Simulation summary

1. tetragonal Fe1 Ga2 Mn1 (space group P4/mmm, No. 123): HSE06 D(E) averaged from about 0.4 eV below to about 0.4 eV above EF 0.275 states/eV per atom, spin polarization ratio near the Fermi energy 0.89 %, highest spin magnetic moment among all atomic sites 3.974 μB
2. rhombohedral Mg3 O6 Sc2 (space group R3m, No. 160): r2SCAN static relative permittivity 13.0
3. bcc Li(100) on a rhombohedral Pt3Te4(0001) substrate: r2SCAN+rVV10 W_sep 1.53 J/m^2, minimum interfacial distance 2.48 Å, Φ(Li) − Φ(Pt3Te4) -1.76 eV
4. monoclinic Mo3 S4 Se4 Ta1 (space group Pm, No. 6), freestanding sheet, 1 layer: rev-vdW-DF2 D(E) averaged from about 0.2 eV below to about 0.2 eV above EF 0.300 states/eV per atom
5. monoclinic N1 Sb1 Se1 (space group P21/c, No. 14): r2SCAN+rVV10 shifted to the HSE06 gap calculated absorption onset energy minus bandgap 0.34 eV, photon energy hν at the 10 per micron onset of direct absorption 2.48 eV, α_direct at λ = 589 nm 0.00 per μm, ideal PCE at 0.5 μm absorber thickness (direct transitions only) 15.5 %
6. triclinic C14H20N2S2 (space group P-1, No. 2): r2SCAN+rVV10 hull distance 142 meV atom⁻¹, cohesive energy Ec 4.55 eV per atom, calculated density 1.37 g cm⁻³
7. Na2MnSnBr6 (space group R3): PBEsol+SOC highest spin magnetic moment among all atomic sites 4.398 μB, maximum on-site orbital magnetic moment (absolute value) 0.013 μB
8. K2AuBi (space group Cmcm): rev-vdW-DF2 mean atomic volume 34.8 Å³/atom
9. rhombohedral ordered AlP0.5Sb0.5 (space group R3m, No. 160), -4.5% biaxial strain in the (10-10) plane: PBEsol mean atomic volume 23.2 Å³/atom
10. Ba2MnTaO6 (space group I4/mmm): r2SCAN+U bulk modulus divided by modulus of rigidity 1.66, longitudinal sound velocity 5.96 km/s, transverse acoustic velocity 3.45 km/s, Debye-averaged speed of sound 3.83 km/s, ΘD 479 K, minimal lattice thermal conductivity (k_min) 1.3 W/(m K)
11. Ba3SrCa2S6 (space group C2/m): r2SCAN and r2SCAN+rVV10 static relative permittivity 12.0
12. monoclinic Bi2 Se1 Te2 (space group P21/m, No. 11): r2SCAN+rVV10 elastic modulus c46 9.9 GPa
13. Cu2O(SeO3)2 (space group Pba2): r2SCAN + spin-orbit coupling magnitude of the valence-band spin splitting 1 meV, conduction band spin-splitting energy 0.00 meV
14. HoMn2 (space group Fd-3m): r2SCAN mean Ho Bader volume 18.2 Å³, mean Mn Bader volume 20.4 Å³
15. orthorhombic Fe3 Mo1 Pt4 (space group Pmma, No. 51): r2SCAN + spin-orbit coupling orbital magnetic moment of molybdenum with spins along c -0.004 μB
16. monoclinic Ni2 S1 Y6 (space group P21/c, No. 14): r2SCAN mean atomic volume 25.4 Å³/atom
17. rhombohedral Ga1 P1 S1 Zn1 (space group R3m, No. 160), temperature: 300, grain: 20: Boltzmann equation in r2SCAN isotropic average of the lattice thermal conductivity tensor at 300 K (Boltzmann transport, r2SCAN meta-GGA) 31.24 W/(m K), lattice contribution to the thermal conductivity along the least conducting axis at 300 K, calculated by solving the BTE with the r²SCAN functional 30.31 W/(m K), ratio of largest to smallest principal lattice thermal conductivity at 300 K from the phonon Boltzmann equation at the r²SCAN level 1.09, average phonon linewidth-to-frequency ratio at 300 K from the Boltzmann transport equation with r2SCAN 1.20 %, fraction of the phonon thermal conductivity carried by interband tunneling at 300 K (r2SCAN BTE) 0.37 %, r2SCAN orientationally averaged lattice thermal conductivity κ_lat for 20 nm grains at 300 K 4.44 W/(m K)
18. amorphous Al87Hf13 oxide: r2SCAN with HSE06's shift (remark: a learned potential made the glass) calculated optical band gap (Tauc) 5.908 eV, n(633 nm) 1.742
19. orthorhombic Ge1 Pt1 Se1 (space group Pca21, No. 29): r2SCAN + spin-orbit coupling (remark: The undoped crystal's own electrons and holes change the coefficient by 10 μV/K or more up to 10¹⁸ per cm³ at 600 K and up to 10¹⁹ at 900 K, and the second set's often at heavier doping and lower temperature too. Those values, of which some even have their sign reversed, hang on the gap, and on giving electrons and holes the same relaxation time. r2SCAN usually makes a gap too narrow. HSE06 gives these bands a gap of 0.86 eV) Seebeck coefficient at zero doping and 300 K with 1/τ(E) ∝ DOS(E) -751 μV K⁻¹, Seebeck coefficient at zero doping and 600 K with 1/τ(E) ∝ DOS(E) -449 μV K⁻¹, Seebeck coefficient at zero doping and 900 K with 1/τ(E) ∝ DOS(E) -312 μV K⁻¹
20. orthorhombic lead formate (space group P212121, No. 19): r2SCAN+rVV10 rms displacement u_rms of Pb along [100] at T = 298 K 0.123 Å, rms displacement u_rms of Pb along [010] at T = 298 K 0.130 Å, rms vibrational amplitude of lead in the c direction at 298 K 0.118 Å, rms displacement u_rms of H along [100] at T = 298 K 0.243 Å, rms displacement u_rms of H along [010] at T = 298 K 0.195 Å, rms vibrational amplitude of hydrogen in the c direction at 298 K 0.248 Å
21. tetragonal Mg3 O4 V1 (space group P4/mmm, No. 123): r2SCAN+U E(lowest collinear) − E(spin spiral) 0.0 meV per magnetic atom, canting angle from collinear alignment of the spin spiral's closest spins that rotate relative to each other 0.00 degrees, spin rotation per unit length along the spiral propagation direction 0 ° per nm
22. fcc Ag(111) on a fluorite CaF2(111) substrate: r2SCAN+rVV10 (remark: this method failed a lab check: work of separation) W_sep 0.413 J/m^2
23. cubic B1 Ir6 Y2 (space group Fm-3m, No. 225): SevenNet-l3i5 (machine-learned potential) aggregate compressional wave velocity VP 4.072 km/s, polycrystalline transverse sound velocity 1.780 km/s, ΘD (elastic) 238.8 K
24. hexagonal ordered Sc1.5In0.5N (space group P63/mmc, No. 194): r2SCAN+rVV10 calculated density 5.12 g cm⁻³, formation energy ΔEcp relative to the most competing phases 7 meV atom⁻¹, cohesive energy Ec 5.84 eV per atom, density of states at the Fermi level 0.34 per eV per atom
25. monoclinic Al1 O5 Sc1 Si1 (space group P21/c, No. 14): r2SCAN mean atomic volume 11.3 Å³/atom
26. tetragonal Ag2 Al2 La1 (space group I4/mmm, No. 139): HSE06 calculated electronic band gap 0.00 eV
27. tetragonal Ag2 Si1 Te4 Zn1 (space group I-4, No. 82), at 300 K: r2SCAN+rVV10 cubic force at classical thermal amplitudes (% of harmonic) 23, percent of heat-carrying phonon scattering due to four-phonon processes 26, tunnelling contribution as a percentage of thermal conductivity 9
28. tetragonal Ce1 Ge3 Ir1 (space group I4mm, No. 107): r2SCAN DOS at the Fermi level (SOC included) 0.29 per eV per atom
29. monoclinic N1 S1 Sc4 Se2 (space group P2/m, No. 10): r2SCAN mean atoms-in-molecules (AIM) charge on Sc 1.63 e, mean atoms-in-molecules (AIM) charge on N -2.08 e, mean atoms-in-molecules (AIM) charge on Se -1.41 e, mean atoms-in-molecules (AIM) charge on S -1.65 e
30. trigonal C4 Hf1 Si2 W1 (space group P3m1, No. 156), P3m1 order with 10% unlike pairs: LAK D(E) averaged from about 0.4 eV below to about 0.4 eV above EF 0.243 states/eV per atom
31. LiCoIrSi (space group F-43m), 1 + 1 superlattice: rMS-RPBEl mean atomic volume 11.1 Å³/atom
32. rhombohedral As1 Cu1 Sb1 Te1 (space group R-3m, No. 166): r2SCAN+rVV10 C_abs/V of a small sphere in water (400–700 nm) 11 μm²/μm³, C_abs/V of a small sphere in water (700–1350 nm) 9.6 μm²/μm³